DFT results

KNbO(P2O7) [P2_1/c] was studied in r2SCAN, where its O 2p orbital occupancy per atom equals 5.0 and its band center ε_2p − E_VBM of occupied O states equals -2.44 eV. Within r2SCAN, Sc2In3Ga3 [Pmmm] is found to have a Sc 3d orbital occupancy per atom of 2.0, an occupied Sc 3d band centre relative to E_F of -1.97 eV, an In 5s orbital occupancy per atom of 1.0, an occupied In 5s band centre relative to E_F of -5.93 eV, an In 5p orbital occupancy per atom of 2.0 and an occupied In 5p band centre relative to E_F of -3.83 eV. SrCa2Ge [Cmcm] was studied in r2SCAN, where its Ge 4s orbital occupancy per atom equals 1.8, its occupied Ge 4s band centre relative to E_F equals -7.82 eV, its Ge 4p orbital occupancy per atom equals 4.5 and its occupied Ge 4p band centre relative to E_F equals -1.53 eV. Ba3MnSb2O9 [C2/c] was studied in r2SCAN+U, where its Sb 5p orbital occupancy per atom equals 1.1, its band center ε_5p − E_VBM of occupied Sb states equals -5.53 eV, its O 2p orbital occupancy per atom equals 5.2 and its band center ε_2p − E_VBM of occupied O states equals -3.22 eV. AgBiIn4S8 [R3m] was studied in r2SCAN, where its Ag 4d orbital occupancy per atom equals 9.8, its band center ε_4d − E_VBM of occupied Ag states equals -2.83 eV, its Bi 6s orbital occupancy per atom equals 2.0, its band center ε_6s − E_VBM of occupied Bi states equals -9.52 eV, its Bi 6p orbital occupancy per atom equals 2.1 and its In 5s orbital occupancy per atom equals 0.9. Within r2SCAN, ScAl3 [P6_3/mmc] is found to have a Sc 3d orbital occupancy per atom of 2.2, an occupied Sc 3d band centre relative to E_F of -2.14 eV, an Al 3p orbital occupancy per atom of 2.2 and an occupied Al 3p band centre relative to E_F of -3.71 eV. Cs3(B12H12)I [R-3m] was studied in r2SCAN, where its Cs 5p orbital occupancy per atom equals 6.0, its band center ε_5p − E_VBM of occupied Cs states equals -6.91 eV, its B 2p orbital occupancy per atom equals 2.4, its H 1s orbital occupancy per atom equals 1.0, its band center ε_1s − E_VBM of occupied H states equals -3.11 eV and its I 5p orbital occupancy per atom equals 5.7. C2H6CsNO4S2 [P2_1/c] was studied in r2SCAN+rVV10, where its Cs 5p orbital occupancy per atom equals 6.0, its band center ε_5p − E_VBM of occupied Cs states equals -5.54 eV, its C 2p orbital occupancy per atom equals 3.5, its band center ε_2p − E_VBM of occupied C states equals -4.19 eV, its O 2p orbital occupancy per atom equals 4.9 and its band center ε_2p − E_VBM of occupied O states equals -2.42 eV. Within r2SCAN, Zr8C2O [C2/m] is found to have a Zr 4d orbital occupancy per atom of 2.9, an occupied Zr 4d band centre relative to E_F of -1.62 eV, a C 2p orbital occupancy per atom of 3.3, an occupied C 2p band centre relative to E_F of -2.94 eV, an O 2p orbital occupancy per atom of 4.9 and an occupied O 2p band centre relative to E_F of -6.87 eV. ordered LaNi2Sn1.5Ge0.5 [P-4m2] was studied in r2SCAN, where its La 5d orbital occupancy per atom equals 2.2, its occupied La 5d band centre relative to E_F equals -2.46 eV, its La 4f orbital occupancy per atom equals 0.2, its occupied La 4f band centre relative to E_F equals -1.65 eV, its Ni 3d orbital occupancy per atom equals 8.9 and its occupied Ni 3d band centre relative to E_F equals -1.76 eV. Within r2SCAN, La2RuAgGa [P2_1/m] is found to have an Ag 4d orbital occupancy per atom of 9.7, an occupied Ag 4d band centre relative to E_F of -5.21 eV, a Ga 4s orbital occupancy per atom of 1.3, an occupied Ga 4s band centre relative to E_F of -6.37 eV, a Ga 4p orbital occupancy per atom of 2.1 and an occupied Ga 4p band centre relative to E_F of -2.43 eV. Within r2SCAN+rVV10, Sr5As3 [P6_3/mcm] is found to have an As 4s orbital occupancy per atom of 1.8, an occupied As 4s band centre relative to E_F of -10.31 eV, an As 4p orbital occupancy per atom of 4.9 and an occupied As 4p band centre relative to E_F of -2.27 eV.